Formula, Space group, Case, Functional, Remark, Result
CHN5O3, Cc, -, DD-r2SCANH, -, calculated min. direct gap 7.114 eV
Y2PdS, Cmcm, -, r2SCAN, "metallic, and in good metals electrons carry most of the heat", bulk/shear modulus ratio 2.11; longitudinal speed of sound 5.02 km s⁻¹; v_t 2.71 km s⁻¹; average sound speed v_avg 3.02 km s⁻¹; Debye characteristic temperature 321 K; minimum lattice thermal conductivity κ_min 0.74 W/m·K
Al2GaN2As, I4mm, -, PET-OMAD-S (machine-learned potential), -, enthalpy of formation -0.29 eV atom⁻¹
TlHIBr, R3m, -, r2SCAN+rVV10, -, energy above the hull (EAH) 96 meV atom⁻¹; cohesive energy (E_coh) 2.31 eV atom⁻¹; volumetric mass density 4.29 g cm⁻³; energy of formation including the spin-orbit interaction -0.354 eV atom⁻¹
Ag3SbS4, I-42m, -, r2SCAN, -, square root of the per-axis mean-square displacement (MSD) of Ag at 0 K 0.061 Å; square root of the per-axis mean-square displacement (MSD) of Sb at 0 K 0.040 Å; square root of the per-axis mean-square displacement (MSD) of S at 0 K 0.059 Å
Y2AuAs, Cmcm, -, r2SCAN, -, "L* value 68; CIELAB a* -4; CIE b* -2; CIE 1976 a,b chroma 4"
NaLiCr2Se4, Imma, -, r2SCAN, -, shortest Cr–Se distance 2.55 Å; shortest Li–Se distance 2.79 Å; shortest Na–Se distance 2.84 Å
FrCl (francium chloride), Fm-3m, -, r2SCAN+rVV10 shifted to the HSE06 gap, -, energy at which direct absorption first reaches 10 per micrometre 6.53 eV; direct-transition absorption coefficient α(589 nm) 0.00 per μm; ideal PCE at 0.5 μm absorber thickness (direct transitions only) 0.0 %
cinnabar-type mercuric selenide, -, -, HSE06+SOC, -, intrinsic Seebeck coefficient at 900 K with DOS scattering -800 μV/K
Tl3WF6, C2/m, -, HSE06, -, calculated minimum direct band gap 1.46 eV
La3Cr2CmV2O12, Pmm2, -, r2SCAN+U, -, energy separation to the next valence band of the same spin 0.07 eV
Ta2Co, I4/mcm, -, PBEsol+DMFT, -, highest long-lived on-site d-electron moment in the paramagnetic (PM) phase 0.068 μ_B; largest unscreened (instantaneous) d-shell local moment 1.435 μ_B; quasiparticle mass enhancement 1.076
TaNi2(110) grown on MgSe(100), -, -, r2SCAN+rVV10, this method failed a lab check: work of separation, work of interfacial separation 1.68 J/m^2
Cs2PbMnCl6, Fm-3m, -, r2SCAN+U+rVV10, -, Mn-site μ_spin magnitude (incl. SOC) 4.45 μ_B
TiWRe2, Fm-3m, (110) face, r2SCAN, -, surface energy σ 3.44 J/m^2
K4TeO5, I4, -, HSE06, -, calculated band gap 3.49 eV